Simulation summary

vdW-DF3-opt1 gives ZrIr₂In (Pmmm, No. 47) a N(E) within ~0.2 eV of EF of 0.291 states/eV per atom and an average Fermi velocity of 6.578 10⁵ m/s.
r2SCAN + SOC predicts that n-type carriers in BaAgSF (P4/nmm, No. 129) has a thermopower S with 1e+18 carriers/cm³ at 600 K of -476 uV/K, a thermopower S with 1e+19 carriers/cm³ at 600 K of -282 uV/K and a thermopower S with 1e+20 carriers/cm³ at 600 K of -114 uV/K.
HSE06 + SOC gives alpha-titanium nitride bromide an undoped electrical conductivity over relaxation time at 900 K of 0.00043 ×10¹⁸ per Ω m s.
r²SCAN predicts that ScRuPdSn (F-43m, No. 216) has a ħω_p (intraband, unscreened) of 4.58 eV, a lowest bulk plasmon energy of 14.15 eV, a solar energy absorption of an opaque layer of 49 %, a VLT (10 nm film) of 31 % and an avg. Im ε_inter for λ from 800 to 2500 nm of 21.
r²SCAN predicts that AgZn₂In₂ (P4/mbm, No. 127) has a principal component of the electric field gradient at the indium site of 6.05 ×10²¹ V/m², an asymmetry parameter of the electric field gradient at In of 0.81, a size of the In NMR quadrupolar coupling CQ of 113 MHz and a highest zero-field quadrupole resonance frequency of the In nuclei of 17.8 MHz.
r²SCAN gives YCu₂Ga₅ (Immm, No. 71) an average net Bader charge per Y atom of 1.70 e, an average net Bader charge per Cu atom of -0.56 e and an average net Bader charge per Ga atom of -0.11 e.
r²SCAN predicts that DyPdGa₂ (Cmcm, No. 63) has a ħω_p (intraband, unscreened) of 4.40 eV, a minimum unscreened plasma energy over polarizations of 4.29 eV, a lowest bulk plasmon energy of 14.12 eV, a LSPR quality factor −ε′/ε″ (λ = 633 nm) of 0.08, a solar energy absorption of an opaque layer of 43 % and a VLT (10 nm film) of 27 %.
GGA-PBEsol gives GaAl3P2As2 (Pmm2) a lowest zone-center optical phonon frequency (negative if imaginary) of 75.56 cm-1, a lattice thermal conductivity (κxx + κyy + κzz)/3 at 300 K of 32.51 W/(m K) and a direction-averaged lattice contribution to the thermal conductivity at 300 K with every element isotopically pure of 32.83 W/(m K).
SevenNet-0 (machine-learned potential) predicts that Ti₂W (I4/mmm, No. 139) (under biaxial strain of +1.5% in the (001) plane) has an E_strain of 3.880 meV per atom and an average in-plane stress (tensile positive) of 2.534 GPa.
r2SCAN+rVV10 with HSE06 band edges predicts that P6/mmm LaCu2(10-11) on P63mc AlN(10-10) (remark: this method failed a lab check: a barrier's change between two metals on one substrate) has a Schottky barrier height for electrons of 2.67 eV and a Schottky barrier height for holes of 2.98 eV.
r2SCAN+rVV10 shifted to the HSE06 gap gives C₁₄H₁₁N₃S (C2, No. 5) a static refractive index n(0) of 1.90, an ion-clamped dielectric constant of 3.61, a n(589 nm) of 1.98, a zero-frequency electronic birefringence Δn(0) of 0.094, a Δn(589 nm) of 0.103 and a constringence of 14.
r²SCAN predicts that W₀.₆₃Mo₀.₃₇ metallic glass (remark: a learned potential made the glass; some cells are partly ordered) has a KG electrical resistivity at 300 K of 124 micro-ohm cm.